Calculated properties

[r2SCAN meta-GGA] La2Mn3IrSi4 (P-4m2): formation enthalpy = -0.8 eV/atom
[DFT (PBEsol)] Li4Co4RuSi (No. 10): volumetric mass density = 5.71 g cm⁻³, decomposition energy (negative if stable) = 328 meV atom⁻¹, DOS at the Fermi level = 1.06 per eV per atom
[r2SCAN meta-GGA] PtTi4S8 (No. 12): DOS(E_F) (with SOC) = 0.24 per eV per atom, cohesive energy with SOC = 5.00 eV/atom
[r²SCAN+rVV10] AsTe (Fm-3m): Raman scattering efficiency S of the strongest mode = 0 ×10⁻⁹ per cm per sr, Raman efficiency summed over all modes = 0 ×10⁻⁹ per cm per sr